Simulation summary

Fr2RbCmCl6 (No. 225) | r2SCAN+rVV10 | Cm local moment m_Cm 6.65 Bohr magnetons
YAlWO6 (No. 163) | r2SCAN | Y root mean square displacement (1D RMSD) at 0 K 0.038 angstrom | Al root mean square displacement (1D RMSD) at 0 K 0.044 angstrom | W root mean square displacement (1D RMSD) at 0 K 0.028 angstrom | O root mean square displacement (1D RMSD) at 0 K 0.053 angstrom
K2MnGeBr6 (No. 148) | r2SCAN+U+rVV10 | E_above_hull 42 meV atom⁻¹ | theoretical density 3.76 g/cc
Sn2Se3S (P-1) | r2SCAN+rVV10 (remark: without LO-TO splitting) | maximum zone-center phonon frequency (no LO-TO splitting) 297 1/cm
La4Co4Ga (No. 12) | r2SCAN | second-order elastic constant C46 -1.4 GPa
YMg11Ni (No. 12) | r2SCAN | DOS(E_F) 0.53 per eV per atom
Na21Sr2O(CN2)11(NH2) (No. 8) | r2SCAN+rVV10 | formation energy per atom -0.67 eV/atom
Ba6RhAu2 (Pnnm) | r2SCAN | nearest-neighbour Ba–Rh distance 3.06 angstrom | nearest-neighbour Ba–Au distance 3.29 angstrom
La2Ag4InSn3 (No. 115) | r2SCAN | Im ε_inter at ħω = 0.5 eV 57 | Im ε_inter at ħω = 0.75 eV 36 | Im ε_inter at ħω = 1 eV 20 | Im ε_inter at ħω = 1.25 eV 22 | Im ε_inter at ħω = 1.5 eV 22 | Im ε_inter at ħω = 2 eV 18
LiMn(CO3)2 (No. 2) | r2SCAN+U | electron effective mass along a direction 5° from [100] 4.2 m_0 | electron effective mass along an axis tilted 6 degrees from [1−1−1] 12 m_0
chalcopyrite ZnGeN2 | r2SCAN | ∂P_a/∂T at constant strain at 300 K 2.5 MPa/K | thermal pressure slope ∂P_th/∂T along b at 300 K 2.5 MPa/K | c-axis thermal pressure coefficient at 300 K 2.2 MPa/K
K2Hg7 (No. 164), (10-11) surface, top layer 2 Hg, then Hg and 2 K | r2SCAN | work function 3.32 eV
VSe5 (No. 63), nanosheet, 2 ML | MS-B86bl (remark: doubtful) | work function 4.36 eV
film of ZrC on InGaAs2 (001) | r2SCAN with HSE06 band edges (remark: this method failed a lab check: a barrier's change between two contacts on one III–V crystal; this method failed a lab check: a barrier's change between two nitrides or other such compounds on Si or Ge) | n-type SBH -0.40 eV | p-type SBH 0.92 eV
ScZr2NiAu2Al3 (Amm2) | r2SCAN | total DOS at the Fermi energy calculated with SOC 0.51 per eV per atom
CaO, oxygen monovacancy | DD-RSH-CAM (remark: further charges may be stable) | charge-state transition level (2+/+) referenced to the VBM 3.08 eV | charge-state transition level (2+/+) under the CBM 3.98 eV | charge-state transition level (+/0) referenced to the VBM 4.90 eV | charge-state transition level (+/0) under the CBM 2.17 eV
Y6WO12 (No. 148), conduction electrons | r2SCAN + spin-orbit coupling (remark: The electrons are so heavy that they may hop rather than move in bands, which the calculation assumes) | Seebeck coefficient at 900 K and a carrier concentration of 1e+18 cm⁻³ -793 μV K⁻¹ | Seebeck coefficient at 900 K and a carrier concentration of 1e+19 cm⁻³ -595 μV K⁻¹ | Seebeck coefficient at 900 K and a carrier concentration of 1e+20 cm⁻³ -396 μV K⁻¹ | Seebeck coefficient at 900 K and a carrier concentration of 1e+21 cm⁻³ -194 μV K⁻¹
Nb3W(PO4)6 (R3) | r2SCAN+U | Curie temperature 3.0 K | magnetic transition temperature (MFA) 3.8 K | Weiss constant θ 3.8 K | energy span of the magnon dispersion 0.91 meV
I4/mmm Ca4Sb2O(001) on Fm-3m NaI(100) | r2SCAN+rVV10 with HSE06 band edges | E_v(Ca4Sb2O) - E_v(NaI) 2.47 eV | E_c(Ca4Sb2O) - E_c(NaI) -0.638 eV
RuGa2 (No. 70) | r2SCAN | Ru-site V_zz -3.69 ×10²¹ V/m² | Ru-site field-gradient asymmetry parameter 0.33 | magnitude of the Ru quadrupole coupling constant 41.0 MHz | highest pure quadrupole resonance frequency of ruthenium 12.1 MHz | Ga-site V_zz -7.17 ×10²¹ V/m² | Ga-site field-gradient asymmetry parameter 0.12
Zr2ON2 (No. 1), zirconium monovacancy, Wyckoff position 1a (0.79, 0.32, 0.04) | r2SCAN with HSE06 band edges (remark: further charges may be stable) | ZPL (e⁻ capture at q = +2) 1.33 eV | relaxation energy for electron capture in charge state +2 1.12 eV
BaMnF4 (No. 36) | HSE06 | largest unsigned sphere-projected magnetic moment among manganese sites 4.22 Bohr magnetons; vs expt.: ordered moment 4.8 μB (for Mn, neutron diffraction)
ordered Sc0.6Al0.2Ga0.2N (No. 44) | PBEsol | minimum optical phonon frequency ω_min at the Γ point (imaginary modes negative) 78.55 1/cm
BaLa2ZnO5 (No. 140) | PBE | calculated direct band gap 3.43 eV
C15 LaAl2 | BEEF-vdW | lattice constant a 8.137 angstrom; vs expt.: a = 8.145 Å (C15 Cu2Mg type)
Mo15Se19 (No. 167) | r2SCAN | shear modulus 17.5 GPa | modulus of elasticity in tension 44.9 GPa | Poisson's ratio ν 0.29 | theoretical density 6.14 g/cc | incompressibility K 34.0 GPa
V3WFe2 (P4/mmm) | r2SCAN | lightness (L*) 80 | a* coordinate in CIELAB color space 0.00 | colour coordinate b* 1 | chroma (C*_ab) 1
Sr3CuIrO6 (No. 15) | r2SCAN | E_above_hull 0.0 meV atom⁻¹ | E_coh per atom 5.16 eV/atom | theoretical density 6.73 g/cc | ΔE_f with SOC -2.130 eV/atom
K2LiLuCl6 (No. 225) | HSE06 | calculated band gap E_g 6.53 eV
MgSn2Sb2 (Cmc21), (110) surface, 9.1 Å film | LDA | surface ionization energy 4.34 eV
Ta4Mo2C3 (No. 156), at the lattice parameters of Ta4Cr2C3 | PET-OMat-S (machine-learned potential) | modulus of rigidity (Hill average) 143.1 GPa | polycrystalline Young's modulus (Hill) 375.4 GPa | elastic modulus C11 538.8 GPa | elastic modulus C12 189.6 GPa | elastic modulus C13 240.4 GPa | elastic modulus C33 582.6 GPa
ordered Ba0.8Ca0.2ZrO3 (No. 123) | r2SCAN | E_above_hull 40 meV atom⁻¹ | E_coh per atom 6.81 eV/atom | theoretical density 5.82 g/cc